Calculated properties

r²SCAN predicts that LuPtSn [P-62m] has a conventional cell volume of 187.8 Å³, a number of atoms in the cell of 9 and a volume per atom of 20.87 Å³.
PBEsol gives Co$_{2}$Ni$_{3}$Cu [P4/mmm] a unit-cell volume (Z = 1) of 63.19 Å³.
PBEsol predicts that CuAl$_{2}$AsSe$_{2}$ [F222] (remark: doubtful: it relaxed to a cell whose proportions differ from the given one's by over 8%) has a unit-cell volume of 526.4 Å³ and a number of formula units Z of 4.
r²SCAN gives La$_{3}$GeC [Pnma] a conventional cell volume (20 atoms) of 513.0 Å³.
r2SCAN+rVV10 gives Co$_{3}$Zn$_{4}$ [R$\bar{3}$m] (remark: doubtful: the cells may differ in a second way, such as a distortion that only some of them made, so their differences needn't come from the stated change) a cell volume (hexagonal axes, 21 atoms) of 257.6 Å³ and a volume per atom of 12.27 Å³.
LAK gives rocksalt calcium sulfide a cell volume V of 186.3 Å³ and a number of formula units Z of 4.
r²SCAN predicts that TaNbW$_{2}$S$_{5}$O$_{3}$ [Cm] has a cell volume of 388.3 Å³, a number of formula units Z of 2 and a volume per atom of 16.18 Å³.
LDA predicts that gallium fluoride [R$\bar{3}$c] has a unit-cell volume (hexagonal axes) of 261.4 Å³ and a number of formula units Z of 6.